Calculated properties

formula, case, theory, remark, result
Fm-3m Ag(111) on P2/c ScTaO4(010), -, r2SCAN+rVV10 with HSE06 band edges, this method failed a lab check: a barrier's change between two metals on one substrate, n-type Schottky barrier height 1.62 eV; p-type Schottky barrier height 4.17 eV
TaMoN/InAlP2(001), -, r2SCAN with HSE06 band edges, this method failed its lab check, n-type Schottky barrier height 1.11 eV; p-type Schottky barrier height 1.12 eV
Fm-3m Al(110) on C2/c Y2SiO5(10-1), -, r2SCAN+rVV10 with HSE06 band edges, this method failed a lab check: a barrier's change between two metals on one substrate, n-type Schottky barrier height 1.58 eV; p-type Schottky barrier height 4.98 eV
titanium diantimonide (112)/RbSmS2(10-14) interface, -, r2SCAN+rVV10 with HSE06 band edges, this method failed a lab check: a barrier's change between two metals on one substrate; 4f levels left out, n-type Schottky barrier height 1.06 eV; p-type Schottky barrier height 2.03 eV
Ta3Sb/SiGe(001), -, r2SCAN with HSE06 band edges, this method failed its lab check, n-type Schottky barrier height 0.75 eV; p-type Schottky barrier height 0.28 eV
Fm-3m TiN(100) on Pnma SrZrO3(010), -, r2SCAN+rVV10 with HSE06 band edges, this method failed a lab check: a barrier's change between two metals on one substrate, n-type Schottky barrier height 1.04 eV; p-type Schottky barrier height 4.26 eV
Y2In/gallium nitride (0001), -, r2SCAN with HSE06 band edges, this method failed its lab check, n-type Schottky barrier height 0.90 eV; p-type Schottky barrier height 2.25 eV
La3Sn7/germanium(111), -, r2SCAN with HSE06 band edges, this method failed its lab check, n-type Schottky barrier height 0.56 eV; p-type Schottky barrier height 0.09 eV
"silver(100)/Sr3P4(100) interface, lattice match 3", -, r2SCAN+rVV10 with HSE06 band edges, this method failed a lab check: a barrier's change between two metals on one substrate, n-type Schottky barrier height 0.253 eV; p-type Schottky barrier height 1.25 eV
nickel(001) bonded to Sr-terminated strontium zirconate (101) (orthorhombic perovskite type), -, r2SCAN+rVV10 with HSE06 band edges, -, n-type Schottky barrier height 2.03 eV
erbium arsenide (100)/magnesium tetraboride (101) interface, -, r2SCAN+rVV10 with HSE06 band edges, this method failed a lab check: a barrier's change between two metals on one substrate; 4f levels left out, n-type Schottky barrier height 0.84 eV; p-type Schottky barrier height -0.17 eV
discandium carbide (01-11)/AlGaN2(010) [wurtzite (10-10)] interface, -, r2SCAN+rVV10 with HSE06 band edges, this method failed a lab check: a barrier's change between two metals on one substrate, n-type Schottky barrier height 1.60 eV; p-type Schottky barrier height 2.79 eV
P42/mnm TaO2(100) on R-3c IrF3(0001), -, r2SCAN+rVV10 with HSE06 band edges, this method failed a lab check: a barrier's change between two metals on one substrate, n-type Schottky barrier height 1.63 eV; p-type Schottky barrier height 1.60 eV
I4/mcm Ta5Si3(211) on R-3m MgB9N(10-11), -, r2SCAN+rVV10 with HSE06 band edges, this method failed a lab check: a barrier's change between two metals on one substrate, n-type Schottky barrier height 0.91 eV; p-type Schottky barrier height 1.44 eV
the interface of Al(001) on Ge(001), -, r²SCAN, an idealized interface; this method failed its lab check, "barrier height for electrons (ΦB,n) 0.16 eV; barrier height for hole injection from the contact 0.19 eV"
"gold contact on InP, Au(001)/InP(001), with gallium on the indium site at the interface", 1.43×10¹⁴ per cm², HSE, an idealized interface; the same calculation in r2SCAN failed its lab check on Si and Ge, "barrier height for electrons (ΦB,n) 0.45 eV; barrier height for hole injection from the contact 0.90 eV"
indium(001)/triclinic HZO(001) [baddeleyite (001)] interface, -, r2SCAN+rVV10 with HSE06 band edges, this method failed a lab check: a barrier's change between two metals on one substrate, n-type Schottky barrier height 1.20 eV; p-type Schottky barrier height 4.17 eV
SrSn(001)/cubic lanthanum oxide (110) interface, -, r2SCAN+rVV10 with HSE06 band edges, this method failed a lab check: a barrier's change between two metals on one substrate, n-type Schottky barrier height 1.57 eV; p-type Schottky barrier height 3.34 eV
Sc5Sn3/6H-SiC(000-1), -, r2SCAN with HSE06 band edges, this method failed its lab check, n-type Schottky barrier height 0.80 eV; p-type Schottky barrier height 2.11 eV
Nb6C5(021)/iron diphosphide (010) interface, -, r2SCAN+rVV10 with HSE06 band edges, this method failed a lab check: a barrier's change between two metals on one substrate, n-type Schottky barrier height 0.32 eV; p-type Schottky barrier height 1.29 eV
HfRu(110)/titanium dioxide (101) [I41/amd] interface, -, r2SCAN+rVV10 with HSE06 band edges, this method failed a lab check: a barrier's change between two metals on one substrate, n-type Schottky barrier height 0.13 eV; p-type Schottky barrier height 3.46 eV
lutetium/boron arsenide (110), -, r2SCAN with HSE06 band edges, this method failed a lab check: a barrier's change between two contacts on one III–V crystal; this method failed a lab check: a barrier's change between two nitrides or other such compounds on Si or Ge, n-type Schottky barrier height 1.44 eV; p-type Schottky barrier height 0.325 eV
bismuth(0001)/monolayer palladium diselenide junction, -, r2SCAN+rVV10 with HSE06 band edges, "this method failed a lab check: a barrier's change between two contacts, against spectra", n-type Schottky barrier height 0.727 eV; p-type Schottky barrier height 1.52 eV
Co2MnSi(111)/Ca4Sb2O(001) interface, -, r2SCAN+rVV10 with HSE06 band edges, this method failed a lab check: a barrier's change between two metals on one substrate, n-type Schottky barrier height 0.13 eV; p-type Schottky barrier height 1.24 eV